Na2CuP (sodium copper phosphide) [Cmcm] by DFT (r2SCAN) → mean Bader basin volume (Na) 9.9 Å³, mean Bader basin volume (Cu) 21.7 Å³, mean Bader basin volume (P) 36.0 Å³
Rh-Ir-Cu compound Rh6IrCu [P4/mmm] by DFT (r2SCAN) (remark: metallic, and in good metals electrons carry most of the heat) → bulk over shear modulus 1.95, longitudinal sound speed 5.86 km/s, transverse sound speed 3.23 km/s, mean sound speed 3.60 km/s, Debye temperature 450 K, minimum lattice thermal conductivity 1.2 W/(m K)
Ca-Cu-Al compound CaCuAl2 [Cmcm] by DFT (r2SCAN) → unscreened plasma energy of free electrons 4.87 eV, least unscreened plasma energy over polarisations 4.22 eV, lowest plasmon 13.17 eV, sunlight absorbed by an opaque piece 41 %, daylight through a 10 nm film 23 %, width of hyperbolic range 0.00 eV
NaIn3Cr2Cl9 (sodium indium chromium chloride) [C2/m] by r2SCAN+U+rVV10 → electron mass (at 9° from [10−1]) 0.48 m_e, electron mass (along b) 1.6 m_e, electron mass (at 26° from the normal to the ab plane) 1.9 m_e
GaAl6Sb7 (gallium aluminum antimonide) [R3m] by DFT-PBEsol → hole mass (harmonic mean over directions) 0.145 m_e, shear modulus (Hill average) 29.37 GPa, Young's modulus (Hill average) 74.48 GPa, elastic constant C11 97.91 GPa, elastic constant C12 34.21 GPa
MgCdHg2S4 (magnesium cadmium mercury sulfide) [Pmm2] by SCAN+rVV10 → mean electron mass 0.12 m_e
Cr3MnB4 [Pmm2] by DFT (r2SCAN) → largest spin moment within a sphere 2.26 μB
Y-Mn-Ni-Ga compound Y2MnNi3Ga4 [P-4m2] by DFT (r2SCAN) → field gradient Vzz (Y) 4.22 ×10²¹ V/m², field gradient's asymmetry (Y) 0.44, field gradient Vzz (Mn) 0.35 ×10²¹ V/m², field gradient's asymmetry (Mn) 0.78, quadrupole coupling size (Mn) 2.76 MHz, highest NQR line (Mn) 0.758 MHz